HSE06 with spin–orbit coupling predicts that mobile electrons in InO₃Ta (C2/m) has a Seebeck coefficient at 900 K (doping 1e+18 per cm³) of -655 μV/K, a Seebeck coefficient at 900 K (doping 1e+19 per cm³) of -457 μV/K, a Seebeck coefficient at 900 K (doping 1e+20 per cm³) of -266 μV/K and a Seebeck coefficient at 900 K (doping 1e+21 per cm³) of -107 μV/K.

HSE06 with spin–orbit coupling predicts that p-type conduction in CrVO4-type InO₄P (Cmcm) has a Seebeck coefficient at 900 K (doping 1e+18 per cm³) of 732 μV/K, a Seebeck coefficient at 900 K (doping 1e+19 per cm³) of 534 μV/K, a Seebeck coefficient at 900 K (doping 1e+20 per cm³) of 340 μV/K and a Seebeck coefficient at 900 K (doping 1e+21 per cm³) of 174 μV/K.

HSE06 with spin–orbit coupling gives p-type conduction in S₂Se (C2) a Seebeck coefficient at 900 K (doping 1e+18 per cm³) of 688 μV/K, a Seebeck coefficient at 900 K (doping 1e+19 per cm³) of 490 μV/K, a Seebeck coefficient at 900 K (doping 1e+20 per cm³) of 296 μV/K and a Seebeck coefficient at 900 K (doping 1e+21 per cm³) of 128 μV/K.

HSE06 with spin–orbit coupling predicts that p-type conduction in AgGaS₅Zn₃ (P1) has a Seebeck coefficient at 900 K (doping 1e+18 per cm³) of 731 μV/K, a Seebeck coefficient at 900 K (doping 1e+19 per cm³) of 533 μV/K, a Seebeck coefficient at 900 K (doping 1e+20 per cm³) of 336 μV/K and a Seebeck coefficient at 900 K (doping 1e+21 per cm³) of 150 μV/K.

HSE06 with spin–orbit coupling gives p-type conduction in Li₄MoO₅ (P1̄) a Seebeck coefficient at 900 K (doping 1e+18 per cm³) of 847 μV/K, a Seebeck coefficient at 900 K (doping 1e+19 per cm³) of 649 μV/K, a Seebeck coefficient at 900 K (doping 1e+20 per cm³) of 450 μV/K and a Seebeck coefficient at 900 K (doping 1e+21 per cm³) of 252 μV/K.

HSE06 with spin–orbit coupling gives p-type conduction in OSnSrTe (Pnma) a Seebeck coefficient at 900 K (doping 1e+18 per cm³) of 606 μV/K, a Seebeck coefficient at 900 K (doping 1e+19 per cm³) of 409 μV/K, a Seebeck coefficient at 900 K (doping 1e+20 per cm³) of 218 μV/K and a Seebeck coefficient at 900 K (doping 1e+21 per cm³) of 62 μV/K.

HSE06 with spin–orbit coupling gives mobile electrons in In₄IrSr (Pmma) a Seebeck coefficient at 900 K (doping 1e+18 per cm³) of 6 μV/K, a Seebeck coefficient at 900 K (doping 1e+19 per cm³) of 6 μV/K, a Seebeck coefficient at 900 K (doping 1e+20 per cm³) of 6 μV/K and a Seebeck coefficient at 900 K (doping 1e+21 per cm³) of 7 μV/K.

r²SCAN with spin–orbit coupling gives p-type conduction in BeCdSe₂ (I4̄2d) a Seebeck coefficient at 900 K (doping 1e+18 per cm³) of 687 μV/K, a Seebeck coefficient at 900 K (doping 1e+19 per cm³) of 489 μV/K, a Seebeck coefficient at 900 K (doping 1e+20 per cm³) of 297 μV/K and a Seebeck coefficient at 900 K (doping 1e+21 per cm³) of 135 μV/K.